DFT results

With DFT-PBEsol, we obtain for CoCu$_{5}$Al in I4mm an E$_{form}$ of 0.02 eV atom⁻¹.

With r2SCAN+rVV10, we obtain for Ba$_{3}$Bi$_{2}$Te$_{2}$S$_{4}$ in R-3m an E$_{form}$ of -1.47 eV atom⁻¹.

Calculations on Ba$_{2}$Au$_{3}$ZnBi$_{4}$ in P-4m2 with r2SCAN+rVV10 yield an E$_{form}$ of -0.53 eV atom⁻¹.

Calculations on RuGaGe in F-43m with DFT-PBEsol yield an E$_{form}$ of -0.08 eV atom⁻¹.

Calculations on U$_{2}$Tc in Cmmm with r2SCAN+rVV10 yield an E$_{form}$ of 0.04 eV atom⁻¹.

Calculations on ordered Ba$_{0.5}$Sr$_{0.5}$NiSn in P2$_{1}$/m ((2+2) SL) with DFT (LDA) (remark: doubtful: it includes the strain energy of another functional's geometry) yield an E$_{form}$ of -0.44 eV atom⁻¹.

Calculations on Ta$_{3}$Nb$_{3}$CN$_{2}$ in P3m1 with DFT-HSE06 yield an E$_{form}$ of -0.87 eV atom⁻¹.

Calculations on Rh$_{2}$Th$_{2}$O$_{7}$ in Fd-3m with DFT-HSE06 yield an E$_{form}$ of -2.44 eV atom⁻¹.

With DFT-r2SCAN, we obtain for La$_{3}$Ni$_{2}$B$_{2}$N$_{3}$ in I4/mmm an E$_{form}$ of -1.15 eV atom⁻¹.

With DFT-r2SCAN, we obtain for TiCu$_{3}$Si$_{2}$ in P4/nmm an E$_{form}$ of -0.28 eV atom⁻¹.

Calculations on Sn3S2Se2Te2 in P3m1 (P3m1 order with 0% unlike pairs) with r2SCAN-L (remark: doubtful: it includes the strain energy of another functional's geometry) yield an E$_{form}$ of -0.30 eV atom⁻¹.

With r2SCAN+U, we obtain for UPuO$_{5}$ in C2/c an E$_{form}$ of -3.27 eV atom⁻¹.

With SevenNet-0 (machine-learned potential), we obtain for CaIrPtGe$_{2}$ in P4/nmm an E$_{form}$ of -0.74 eV atom⁻¹.

Calculations on NaPbCrCl$_{6}$ in P-31c with r2SCAN+U+rVV10 yield an E$_{form}$ of -1.51 eV atom⁻¹.

Calculations on BaMo$_{2}$H$_{8}$ in Cm with DFT-r2SCAN yield an E$_{form}$ of -0.15 eV atom⁻¹.

With r2SCAN+U, we obtain for YNiBO$_{4}$ in Pnma an E$_{form}$ of -2.77 eV atom⁻¹.